With r2SCAN+U+rVV10, we obtain for NH₄FeS₂O₈ (space group R3, No. 146) a mh (∥ ab) of 6.7 m0 and a c-axis hole effective mass of 3.9 m0. With r2SCAN+rVV10, we obtain for Ga₂Sr₃P₄ (space group Pnnm, No. 58) a c-axis hole effective mass of 0.20 m0, a hole effective mass along b of 0.68 m0 and a m*h,a of 6.5 m0. Calculations on Ag₃KTe₂ (space group C2/m, No. 12) with r2SCAN+rVV10 yield a hole effective mass along b of 0.20 m0, a hole effective mass mh* at 6° from the (001) normal of 2.0 m0 and a valence-band hole effective mass at an angle of 6° to a of 4.9 m0. With r2SCAN, we obtain for ordered K₁.₅Na₀.₅BeF₄ (space group P3̄m1, No. 164) a mh (∥ ab) of 37 m0 and a c-axis hole effective mass of 11 m0. With r2SCAN, we obtain for SrLa4ON4 (space group I4/m) a mh (∥ ab) of 7.2 m0 and a c-axis hole effective mass of 0.36 m0. With r2SCAN, we obtain for Gd₂O₆Se (space group I4̄2m, No. 121) a mh (∥ ab) of 1.6 m0. With r2SCAN+rVV10, we obtain for ordered Rb₁.₅Li₀.₅ThS₃ (space group C2/m, No. 12) a hole effective mass along b of 2.3 m0, a valence-band hole effective mass at an angle of 3° to a of 2.3 m0 and a hole effective mass mh* at 3° from the (001) normal of 8.4 m0. Calculations on PuMg₂Cs₃Cl₉ (space group P3̄m1, No. 164) with r2SCAN+rVV10 yield a mh (∥ ab) of 44 m0. Calculations on BaTlInAs2 (space group C2/m) with r2SCAN+rVV10 yield an effective mass of holes at 14° to the bc-plane normal of 0.25 m0, a hole effective mass along b of 0.75 m0 and a hole effective mass at 14° from the c axis of 0.77 m0. Calculations on InVCl2F (space group P4/mmm) with r2SCAN+U yield a mh (∥ ab) of 10 m0 and a c-axis hole effective mass of 8.5 m0. Calculations on BiSr₂LiO (space group P4/mmm, No. 123) with r2SCAN yield a mh (∥ ab) of 0.59 m0 and a c-axis hole effective mass of 0.057 m0. With r2SCAN+U+rVV10, we obtain for VBiNaCl₆ (space group P3̄1c, No. 163) a mh (∥ ab) of 11 m0 and a c-axis hole effective mass of 15 m0. Calculations on 21H-SiC (space group P3m1) with r2SCAN yield a mh (∥ ab) of 1.2 m0 and a c-axis hole effective mass of 11 m0. Experimentally, SiC (4H, P63mc) has a hole mass of 1.75 m_e (along c). Experimentally, SiC (6H, P63mc) has a hole mass of 0.66 m_e (in the basal plane). Calculations on TiCs₂I₄F₂ (space group C2/m, No. 12) with r2SCAN+rVV10 yield an effective mass of holes at an angle of 15° to [101] of 1.1 m0, an effective mass of holes at an angle of 23° to [101̄] of 2.2 m0 and a hole effective mass along b of 2.6 m0. Calculations on CoZnAgF₆ (space group Cc, No. 9) with r2SCAN+U yield a c-axis hole effective mass of 4.5 m0, a m*h,a of 6.5 m0 and a hole effective mass along b of 7.8 m0. Calculations on InYTe₂ (space group P2/m, No. 10) with r2SCAN+rVV10 yield a hole effective mass at 8° from the c axis of 0.24 m0, a hole effective mass along b of 0.36 m0 and an effective mass of holes at 8° to the bc-plane normal of 1.6 m0. Calculations on Sr₃C₃H₂ (space group Cmcm, No. 63) with r2SCAN yield a m*h,a of 0.97 m0, a c-axis hole effective mass of 10 m0 and a hole effective mass along b of 25 m0. With r2SCAN, we obtain for Gd(CN2)Cl (space group P21/m) a valence-band hole effective mass at an angle of 23° to a of 1.3 m0, an effective mass of holes at an angle of 7° to [101] of 6.1 m0 and a hole effective mass along b of 6.4 m0. With r2SCAN+rVV10, we obtain for C16H14CdO7 (space group P-1) a valence-band hole effective mass at an angle of 3° to a of 21 m0. With r2SCAN, we obtain for Dy2ZrS5 (space group Pnma) a c-axis hole effective mass of 0.51 m0, a hole effective mass along b of 0.80 m0 and a m*h,a of 0.94 m0. With r2SCAN, we obtain for DyErY2N4 (space group P2/m) a hole effective mass along b of 0.50 m0 and a hole mass transverse to that direction of 0.52 m0. Calculations on C₁₀H₁₄O₂ (space group P2₁, No. 4) with r2SCAN+rVV10 yield a hole effective mass along b of 11 m0. Calculations on SrScS2F (space group P4/mmm) with r2SCAN yield a mh (∥ ab) of 0.41 m0 and a c-axis hole effective mass of 2.4 m0. Calculations on Pb₃GeBr₈ (space group R3̄m, No. 166) with r2SCAN+rVV10 yield a mh (∥ ab) of 1.2 m0.